crystal, symmetry, functional, remark, total spin moment [μB/formula unit]
tetragonal Nb3VB4O16, "P-4m2, tetragonal", r2SCAN, -, 0.00
cubic Mn2Fe2O7, "Fd-3m, cubic", r2SCAN, -, 4.00
scheelite-type samarium vanadate, -, r2SCAN, other calculations of this phase find no net moment, 5.00
tetragonal Ba2ZrSi2O8, "P4bm, tetragonal", PBEsol, -, 0.00
orthorhombic CaFe2(PO4)2(OH), "Pbam, orthorhombic", r2SCAN+U, -, 0.00
monoclinic TlV8Se14S2, "P2/m, monoclinic", r2SCAN, the magnetic order is undecided, 9.8
tetragonal Rb5KMo2Se8, "P-42m, tetragonal", PBEsol, another spin order may be lower, 1.74
tetragonal GdInAl2, "P4/mmm, tetragonal", optB88-vdW+U, another spin order may be lower, 7.11
monoclinic HfZr2VSe8, "C2/m, monoclinic", LDA, another spin order may be lower, 1.16
cubic Gd3AlGe, "Pm-3m, cubic", PBE, another spin order may be lower, 21.47
cubic LiZnP (lithium zinc phosphide), "F-43m, cubic", r2SCAN+rVV10, -, 0.00
orthorhombic KSrBi, "Pnma, orthorhombic", r2SCAN, -, 0.00
hexagonal ScMn6Ga2Ge4, "P6/mmm, hexagonal", PBE, -, 10.50
tetragonal Fe2Pt, "I4/mmm, tetragonal", PBE, -, 6.02
Ca2N, R-3m, r2SCAN, -, 0.00
monoclinic CoRuWTe6, "P21, monoclinic", r2SCAN+rVV10, the magnetic order is undecided, 0.00
SbNi2GaO6, R3, CAM-B3LYP, -, 0.00
In3Co3V2O14, Cm, PBE+U, another spin order may be lower, 4.00
rhombohedral CrMnO3, "R-3, rhombohedral", PBE, another spin order may be lower, 1.0
Ca8VGe2O14, C2, r2SCAN, another spin order may be lower, 1.0
ScAlSe3, Pnma, r2SCAN, -, 0.00
MnSn4, I4/mmm, r2SCAN+rVV10, -, 3.49
orthorhombic FeCo2Sn3, "Cmmm, orthorhombic", PBEsol, other calculations of this phase find no net moment, 1.64
cubic Nb3Sb, "Pm-3n, cubic", r2SCAN, -, 0.00